DFT results

* La3PAs2 in Immm: r²SCAN unit cell volume 349.6 Å³, number of formula units Z 2
* IrZnF6 in R-3: HSE conventional cell volume (hexagonal axes, 24 atoms) 317.8 Å³
* PuThRb2Se4 in P2/m: r2SCAN+rVV10 volume of the conventional unit cell (Z = 1) 256.3 Å³
* green phase CuGd2BaO5: r2SCAN+U conventional cell volume 509.4 Å³, number of atoms in the cell 36
* Ti2NbC2Si in P-6m2: r²SCAN unit cell volume (12 atoms) 147.6 Å³
* LaRhO3 in Pnma: r²SCAN cell volume V 250.6 Å³, number of formula units Z 4
* Al2Ru5Nb2Ti in P4/mmm: GGA-PBEsol cell volume (Z = 1) 143.3 Å³, volume per atom 14.33 Å³
* NbCrO4 in I41md: GGA-PBEsol unit cell volume 256.4 Å³, number of atoms in the cell 24, volume per atom 10.68 Å³
* InAuHf in F-43m: LAK cell volume 276.5 Å³, number of formula units Z 4
* SnTiSi8C10 in R3m: GGA-PBEsol unit cell volume (hexagonal axes) 667.3 Å³, number of formula units Z 3
* Na2Cd3Mo3F18 in C2: r2SCAN+U unit cell volume (52 atoms) 795.1 Å³
* RbCmSiS4 in Pnma: r2SCAN+rVV10 unit cell volume (28 atoms) 714.0 Å³, volume per atom 25.50 Å³
* SnAg2Te2S in Cc: r²SCAN volume of the conventional unit cell (24 atoms) 724.3 Å³, volume per atom 30.18 Å³
* NaCsGeF6 in C2: PET-MAD-S 1.6+D3(BJ) (machine-learned potential) unit cell volume 334.0 Å³, number of formula units Z 2
* Ga4Au8La in I4/mmm: r²SCAN cell volume (26 atoms) 473.2 Å³
* TiZn2Si in P4/mmm: AM05 conventional cell volume 55.03 Å³, number of atoms in the cell 4
* AlCs3Cl6 in Fm-3m: HSE volume of the conventional unit cell 1395 Å³, number of formula units Z 4
* Rh11Ce4Ba2 in P-3m1: GGA-PBE unit cell volume (Z = 1) 344.8 Å³
* InCu5 in Cmmm: r²SCAN unit-cell volume 156.5 Å³, number of formula units Z 2, volume per atom 13.04 Å³
* In4ScN5 in I-4m2: MS-PBEl unit cell volume 314.6 Å³, number of formula units Z 2
* Y2Ge2O7 in C2/m: PBEsol+SOC volume of the unit cell (Z = 2) 308.1 Å³
* SnPd in Cmcm: SevenNet-l3i5 (machine-learned potential) cell volume (Z = 4) 156.2 Å³
* inverse Heusler Fe2CoSi in F-43m: HSE (remark: doubtful) volume of the unit cell 179.4 Å³, number of formula units Z 4, volume per atom 11.21 Å³
* L12 Rh3Nb: GGA-PBEsol cell volume 56.86 Å³, number of formula units Z 1, volume per atom 14.21 Å³
* AlGa3Ti6 in P21/m: r²SCAN volume of the conventional unit cell 321.2 Å³, number of formula units Z 2
* B1 MgS: GGA-PBEsol unit-cell volume 138.9 Å³, number of atoms in the cell 8
* ZnHgSe2 in Pmc21: DFT-LDA volume of the unit cell (8 atoms) 197.8 Å³
* NaHCl2 in Pnnm: vdW-DF-cx cell volume (8 atoms) 166.9 Å³
* CdSrBaSb2 in Cm: HSE unit cell volume 725.8 Å³, number of atoms in the cell 20
* In2SeS in P-3m1: SevenNet-0+D3(BJ) (machine-learned potential) unit-cell volume 223.9 Å³, number of formula units Z 2
* ZnIr3 in Pmmn: r²SCAN cell volume V 112.4 Å³, number of formula units Z 2, volume per atom 14.05 Å³
* UPSe in P4/nmm: r²SCAN unit-cell volume (6 atoms) 130.6 Å³, volume per atom 21.77 Å³